When hcp elemental gallium is calculated with PBEsol, the lowest optical-branch frequency at the BZ center (negative for an imaginary mode) is 15.05 cm-1.
We ran PBEsol on Cu₂ScAlSe₄ [#121] (+1% biaxial strain parallel to (001)) and found that its lowest optical-branch frequency at the BZ center (negative for an imaginary mode) is 46.75 cm-1.
We ran HSE06 on PdAg5 [Cmmm] (+0.8% biaxial strain in the (100) plane) and found that its lowest optical-branch frequency at the BZ center (negative for an imaginary mode) is 90.13 cm-1.
We ran LDA on BCl [#137] and found that its lowest optical-branch frequency at the BZ center (negative for an imaginary mode) is 15.93 cm-1.
We ran HISS on chalcopyrite copper aluminium disulphide (-1.5% biaxial strain parallel to (110)) and found that its lowest optical-branch frequency at the BZ center (negative for an imaginary mode) is 81.49 cm-1.
When Hf₆N₂O [#162] (external pressure of 7.5 GPa) is calculated with HSE06, the lowest optical-branch frequency at the BZ center (negative for an imaginary mode) is 108.9 cm-1.
We ran r2SCAN on Sc₄GaN₅ [#71] and found that its lowest optical-branch frequency at the BZ center (negative for an imaginary mode) is 48.85 cm-1.
We ran HSE06+D3(BJ) on LiHgBr₃ [#12] and found that its lowest optical-branch frequency at the BZ center (negative for an imaginary mode) is 16.09 cm-1.
We ran PET-MAD-S 1.6 (machine-learned potential) on CaLaIn4 [Imm2] and found that its lowest optical-branch frequency at the BZ center (negative for an imaginary mode) is 57.52 cm-1.
When Cd₂ScGe [#123] is calculated with PET-OMat-S (machine-learned potential), the lowest optical-branch frequency at the BZ center (negative for an imaginary mode) is 66.54 cm-1.
When BeHgS₂ [#26] is calculated with PET-OMAD-S (machine-learned potential), the lowest optical-branch frequency at the BZ center (negative for an imaginary mode) is 30.52 cm-1, the direction-averaged lattice contribution to the thermal conductivity at room temperature is 3.745 W m-1 K-1 and the directionally averaged lattice thermal conductivity at room temperature without isotope scattering is 3.779 W m-1 K-1.
We ran PBEsol on Au2InO4 [I41/a] and found that its lowest optical-branch frequency at the BZ center (negative for an imaginary mode) is 76.26 cm-1.
We ran rVV10 on HfNb₂Se₆ [#162] and found that its lowest optical-branch frequency at the BZ center (negative for an imaginary mode) is 76.86 cm-1.
We ran PBEsol on Zn₃S₂Se [#186] (external pressure of 2 GPa) and found that its lowest optical-branch frequency at the BZ center (negative for an imaginary mode) is 33.73 cm-1, its average electronic part of the relative permittivity is 6.392 and its static refractive index n(0) averaged over directions is 2.528.
We ran HSE12s on PdGe [P213] (at 10 GPa) and found that its lowest optical-branch frequency at the BZ center (negative for an imaginary mode) is 63.17 cm-1.
We ran PBEsol on In4As2NP [Cm] and found that its lowest optical-branch frequency at the BZ center (negative for an imaginary mode) is 31.65 cm-1.